Computed values

| Compound | Theory | Remark | Result |
|---|---|---|---|
| cupromolybdite (Cu3Mo2O9) | r2SCAN | - | E_above_hull 10 meV/atom; crystal binding energy relative to isolated atoms 4.98 eV per atom; density 4.51 g/cm3 |
| amorphous Si75Na14Ti11 oxide | r2SCAN with HSE06's shift | a learned potential made the glass | calculated Tauc-plot optical bandgap 5.286 eV; RI at 633 nm 1.547 |